Simulation summary

crystal & space group & functional & result \\
\hline
GaZnRhSr & R3m & DFT-r2SCAN & magnitude of the Ga quadrupole coupling constant 56.0 MHz; highest zero-field quadrupole resonance frequency of the Ga nuclei 28.0 MHz \\
CdHg$_2$Te$_2$S & Cmc2$_1$ & r2SCAN+rVV10 & magnitude of the S quadrupole coupling constant 3.14 MHz; highest zero-field quadrupole resonance frequency of the S nuclei 1.80 MHz \\
Zn2VO4 & C2/m & r2SCAN+U & magnitude of the V quadrupole coupling constant 4.59 MHz; highest zero-field quadrupole resonance frequency of the V nuclei 0.943 MHz \\
GaCa$_2$Ba & Cmcm & DFT-r2SCAN & magnitude of the Ca quadrupole coupling constant 1.76 MHz; highest zero-field quadrupole resonance frequency of the Ca nuclei 0.363 MHz; electric field gradient (EFG) V$_{zz}$ at gallium nuclei -3.89 ×10²¹ V/m²; asymmetry parameter η of the Ga EFG tensor 0.78; magnitude of the Ga quadrupole coupling constant 16.1 MHz; highest zero-field quadrupole resonance frequency of the Ga nuclei 8.81 MHz \\
KFeC$_6$O$_3$N$_3$ & R$\bar{3}$ & r2SCAN+rVV10 & magnitude of the N quadrupole coupling constant 3.67 MHz; highest zero-field quadrupole resonance frequency of the N nuclei 2.78 MHz \\
TaGe$_2$ & I4/mmm & DFT-r2SCAN & magnitude of the Ge quadrupole coupling constant 3.46 MHz; highest zero-field quadrupole resonance frequency of the Ge nuclei 0.577 MHz \\
Ga$_2$CuLa & Cmmm & DFT-r2SCAN & magnitude of the Cu quadrupole coupling constant 6.35 MHz; highest zero-field quadrupole resonance frequency of the Cu nuclei 3.18 MHz \\
Al$_4$Mn$_2$Sc & I4/mmm & DFT-r2SCAN & magnitude of the Mn quadrupole coupling constant 56.0 MHz; highest zero-field quadrupole resonance frequency of the Mn nuclei 16.8 MHz; electric field gradient (EFG) V$_{zz}$ at aluminum nuclei -1.72 ×10²¹ V/m²; asymmetry parameter η of the Al EFG tensor 0.16; magnitude of the Al quadrupole coupling constant 6.11 MHz; highest zero-field quadrupole resonance frequency of the Al nuclei 1.82 MHz \\
Re$_2$KCsO$_8$ & R$\bar{3}$m & DFT-r2SCAN & magnitude of the K quadrupole coupling constant 4.59 MHz; highest zero-field quadrupole resonance frequency of the K nuclei 2.30 MHz; electric field gradient (EFG) V$_{zz}$ at rhenium nuclei 1.02 ×10²¹ V/m²; asymmetry parameter η of the Re EFG tensor 0.01; magnitude of the Re quadrupole coupling constant 47.9 MHz; highest zero-field quadrupole resonance frequency of the Re nuclei 14.4 MHz \\
CaRh2GaGe & P4/nmm & DFT-r2SCAN & magnitude of the Ga quadrupole coupling constant 5.27 MHz; highest zero-field quadrupole resonance frequency of the Ga nuclei 2.64 MHz; electric field gradient (EFG) V$_{zz}$ at germanium nuclei -5.34 ×10²¹ V/m²; asymmetry parameter η of the Ge EFG tensor 0.00; magnitude of the Ge quadrupole coupling constant 25.3 MHz; highest zero-field quadrupole resonance frequency of the Ge nuclei 4.22 MHz \\
Sc2MgP2 & P4/mbm & DFT-r2SCAN & magnitude of the Mg quadrupole coupling constant 3.88 MHz; highest zero-field quadrupole resonance frequency of the Mg nuclei 1.17 MHz; electric field gradient (EFG) V$_{zz}$ at phosphorus nuclei 2.29 ×10²¹ V/m²; asymmetry parameter η of the P EFG tensor 0.18 \\
Ga$_2$Mn$_2$Cr$_3$ & R$\bar{3}$m & DFT-r2SCAN & magnitude of the Ga quadrupole coupling constant 12.8 MHz; highest zero-field quadrupole resonance frequency of the Ga nuclei 6.39 MHz \\
Rh$_5$V$_2$Ti & Pbam & DFT-r2SCAN & magnitude of the V quadrupole coupling constant 0.818 MHz; highest zero-field quadrupole resonance frequency of the V nuclei 0.171 MHz \\
ZrMgSe$_3$ & P2$_1$/m & r2SCAN+rVV10 & magnitude of the Zr quadrupole coupling constant 10.2 MHz; highest zero-field quadrupole resonance frequency of the Zr nuclei 2.92 MHz \\
InCuLa & P$\bar{6}$2m & DFT-r2SCAN & magnitude of the In quadrupole coupling constant 115 MHz; highest zero-field quadrupole resonance frequency of the In nuclei 19.1 MHz \\
BaSrAu10 & Pmmm & DFT-r2SCAN & magnitude of the Sr quadrupole coupling constant 45.6 MHz; highest zero-field quadrupole resonance frequency of the Sr nuclei 7.59 MHz \\